DFT results

crystal	symmetry	theory	remark	result
As1 Mg1 Pd5	P4/mmm, #123	HSE	-	cell volume (7 atoms) 109.8 Å³
Li<sub>4</sub>H<sub>16</sub>As<sub>3</sub>PC<sub>4</sub>O<sub>12</sub>	P1, #1	rVV10	doubtful: the cell isn't fully relaxed	cell volume 418.0 Å³; number of atoms in the cell 40
Zn4OTe2S	P-42m	GGA-PBEsol	-	conventional cell volume (Z = 1) 167.8 Å³
thallium selenite	Cmc2<sub>1</sub>, #36	r²SCAN	-	conventional cell volume (Z = 4) 513.4 Å³; volume per atom 21.39 Å³
zirconium disulfide	P2<sub>1</sub>/c, #14	PET-OMAD-S (machine-learned potential)	-	cell volume V 237.6 Å³; number of formula units Z 4
erbium monosilicide	Cmcm, #63	B3LYP	-	volume of the unit cell 170.9 Å³; number of formula units Z 4
rock-salt YS	Fm-3m	AM05	-	unit cell volume 163.2 Å³; number of formula units Z 4
Pb1 Sn1 Te2	R-3m, #166	GGA-PBE	-	unit-cell volume (hexagonal axes) 407.3 Å³; number of formula units Z 3
Cu2 V3	Fmmm, #69	PET-OMat-S (machine-learned potential)	-	unit-cell volume 257.9 Å³; number of formula units Z 4
Fe2 S1 Se1	P4mm, #99	DFT-LDA	-	volume of the conventional unit cell 65.08 Å³; number of atoms in the cell 4
La3SbBi2	P-3m1	HSE03+SOC	-	cell volume V 214.7 Å³; number of formula units Z 1; volume per atom 35.78 Å³
Ba1 Ca2 N4 U1	Fmm2, #42	r²SCAN	-	volume of the unit cell 539.5 Å³; number of formula units Z 4
Mo1 O5 V2	Cmcm, #63	r2SCAN+U	-	cell volume V (32 atoms) 382.7 Å³
GdCu2	Imma	r²SCAN	-	unit cell volume 215.3 Å³; number of atoms in the cell 12
F6 Fe1 Li1	R-3, #148	PBE+U	-	unit cell volume (hexagonal axes, 24 atoms) 306.5 Å³
N4 Ti2 Zr1	Fd-3m, #227	r²SCAN	-	conventional cell volume (56 atoms) 654.1 Å³; volume per atom 11.68 Å³
NbSnS4	P-3m1	optB88-vdW	-	cell volume V 129.8 Å³; number of formula units Z 1
Mo1 Ni2	Fd-3m, #227	OFR2	-	cell volume (Z = 8) 284.0 Å³; volume per atom 11.83 Å³
wurtzite magnesium telluride	P6<sub>3</sub>mc, #186	PBE+D3(BJ)	-	unit cell volume 131.9 Å³; number of formula units Z 2; volume per atom 32.96 Å³
WMo3Se8	Pmm2	rev-vdW-DF2	-	unit-cell volume 246.4 Å³; number of formula units Z 1
Hf1 N2 Zn1	P6<sub>3</sub>mc, #186	r²SCAN	-	unit cell volume (Z = 2) 96.48 Å³; volume per atom 12.06 Å³
Ba1 Ca1 O6 Sn2	P4/mmm, #123	GGA-PBEsol	-	unit cell volume 135.1 Å³; number of formula units Z 1
Au2 Bi1 Ca2	Cmmm, #65	r2SCAN+rVV10	-	volume of the unit cell (10 atoms) 248.2 Å³; volume per atom 24.82 Å³
Al3NPSb	P3m1	GGA-PBEsol	-	unit cell volume (6 atoms) 113.4 Å³